Formula & Space group & Functional & Vibrational entropy (50 K) [J/(mol K)] & Vibrational entropy (100 K) [J/(mol K)] & Vibrational entropy (200 K) [J/(mol K)] & Vibrational entropy (298 K) [J/(mol K)] & Vibrational entropy (600 K) [J/(mol K)] & Vibrational entropy (1000 K) [J/(mol K)] & observed \\
\hline
Sr6CdHf(BO3)6 & R-3 & r²SCAN & 51 & 186 & 438 & 637 & 1072 & 1443 & - \\
manganese dibromide (MnBr2) & P-3m1, #164 & r2SCAN+U+rVV10 & 18.6 & 50.4 & 95.1 & 123.6 & 174.9 & 213.0 & standard entropy = 138 J/(mol K) (298 K) \\
stannous oxalate (SnC2O4) & C2/c, #15 & r2SCAN+rVV10 & 17.5 & 46.9 & 96.6 & 136.5 & 224.0 & 301.0 & - \\
WYN3 & Cmcm, #63 & r²SCAN & 6.5 & 25.0 & 63.5 & 96.5 & 169.0 & 228.5 & - \\
GeTa2O6 & Cc, #9 & r²SCAN & 12.6 & 46.8 & 120.6 & 182.7 & 317.7 & 426.6 & - \\
tricalcium tungstate (Ca3WO6) & R-3, #148 & r²SCAN & 10 & 41 & 121 & 191 & 342 & 464 & - \\
Mn3PS8 & R-3m, #166 & r2SCAN+rVV10 & 14 & 60 & 176 & 274 & 467 & 617 & - \\
Sc5Sb4S & I4/mmm & r²SCAN & 41 & 125 & 262 & 353 & 522 & 649 & - \\
Bi2Hg & P-3m1, #164 & r2SCAN+rVV10 & 51.6 & 96.3 & 146.1 & 175.5 & 227.7 & 265.8 & - \\
barium nickel niobate (Ba3NiNb2O9) & P-3m1, #164 & r2SCAN+U & 24 & 93 & 232 & 344 & 576 & 760 & - \\
Cu3Ti-type SnCu3 & - & r²SCAN & 17.6 & 56.8 & 115.6 & 153.2 & 221.6 & 272.0 & - \\
In2MnSeS3 & P1, #1 & r2SCAN+rVV10 & 35.7 & 89.6 & 177.8 & 239.4 & 356.3 & 443.8 & - \\